Calculated properties

Compound, Space group, System, Method, Calculated E_g [eV]
Al4PAsSb2, R3m, applied [1-100]–[11-20] shear of +2.4%, optB88-vdW, 0.40